When SnSiO4 (space group Cmmm) is calculated with r2SCAN+rVV10, the unit cell volume is 118.0 Å³, the number of atoms in the cell is 12 and the volume per atom is 9.832 Å³.

When cubic V6GaSb (space group Pm-3) is calculated with SOGGA11, the unit cell volume is 121.4 Å³ and the number of formula units Z is 1.

When rhombohedral CrWN2 (space group R3m) is calculated with MACE-MPA-0 (machine-learned potential) (remark: not the ground state), the unit cell volume (hexagonal axes) is 110.5 Å³ and the number of atoms in the cell is 12.

We ran DFT (PBEsol) on Pt2CuIn (space group I4/mmm) and found that its unit cell volume (8 atoms) is 121.3 Å³ and its volume per atom is 15.17 Å³.

We ran r2SCAN meta-GGA on monoclinic MgZr3Ru4 (space group C2/m) and found that its unit cell volume is 266.6 Å³ and its number of atoms in the cell is 16.

When hexagonal Ho2OsAl3 (space group P63/mmc) is calculated with r2SCAN meta-GGA, the unit cell volume is 224.9 Å³, the number of formula units Z is 2 and the volume per atom is 18.74 Å³.

We ran PET-OMat-S (machine-learned potential) on monoclinic K2WO2F4 (space group C2/m) and found that its unit cell volume (Z = 2) is 297.7 Å³ and its volume per atom is 16.54 Å³.

When Ga2Al3As3Sb2 (space group Imm2) is calculated with r2SCAN meta-GGA, the unit cell volume is 506.1 Å³ and the number of atoms in the cell is 20.

When monoclinic Mg2MoWSe8 (space group C2) is calculated with rVV10, the unit cell volume is 607.9 Å³ and the number of formula units Z is 2.

We ran DFT (PBEsol) on diamond-cubic Ge (space group Fd-3m) and found that its unit cell volume (8 atoms) is 184.0 Å³ and its volume per atom is 23.00 Å³.

When triclinic SrCaMg4Cu4 (space group P-1) is calculated with HSE12s, the unit cell volume is 230.2 Å³, the number of formula units Z is 1 and the volume per atom is 23.02 Å³.

We ran r2SCAN+rVV10 on PtSBr (space group C2/m) and found that its unit cell volume (Z = 4) is 278.9 Å³.

When tetragonal Mn3Co4Ge (space group I4/mmm) is calculated with r2SCAN meta-GGA, the unit cell volume is 183.8 Å³ and the number of formula units Z is 2.

When cubic Nb3Rh (space group Fm-3m) is calculated with HISS, the unit cell volume is 262.6 Å³ and the number of atoms in the cell is 16.

We ran optB88-vdW on triclinic ordered PtS0.5Se1.5 (space group P1) (remark: doubtful: it relaxed to a cell whose proportions differ from the given one's by over 8%) and found that its unit cell volume (6 atoms) is 127.8 Å³ and its volume per atom is 21.30 Å³.

When orthorhombic Cu2HgGeS4 (space group Fmm2) is calculated with DFT (PBEsol), the unit cell volume (32 atoms) is 622.6 Å³.

When MgTaRuCu (space group F-43m) is calculated with MACE-MPA-0 (machine-learned potential), the unit cell volume (16 atoms) is 243.8 Å³.

When VRhCoPt (space group Pmmm) is calculated with DFT-LDA, the unit cell volume (4 atoms) is 49.83 Å³.

We ran r2SCAN meta-GGA on rhombohedral BaPb3 (space group R-3m) and found that its unit cell volume (hexagonal axes, Z = 9) is 1231 Å³ and its volume per atom is 34.20 Å³.

We ran r2SCAN+rVV10 on tetragonal Pb3Sn2SeTe4 (space group I4/mmm) and found that its unit cell volume (Z = 2) is 643.9 Å³ and its volume per atom is 32.20 Å³.

We ran PET-MAD-S 1.6 (machine-learned potential) on rhombohedral B4C3 (space group R-3m) and found that its unit cell volume (hexagonal axes) is 136.2 Å³ and its number of atoms in the cell is 21.

We ran r2SCAN meta-GGA on tetragonal SrPbZr2O6 (space group P4/mmm) and found that its unit cell volume is 143.5 Å³ and its number of formula units Z is 1.

We ran MACE-MPA-0 (machine-learned potential) on orthorhombic NaLiSi2 (space group Imm2) (remark: doubtful: it relaxed to a cell whose proportions differ from the given one's by over 8%) and found that its unit cell volume is 189.3 Å³, its number of formula units Z is 2 and its volume per atom is 23.66 Å³.

We ran HSE06 hybrid DFT on HgCr2O4 (space group Fd-3m) and found that its unit cell volume (Z = 8) is 651.3 Å³.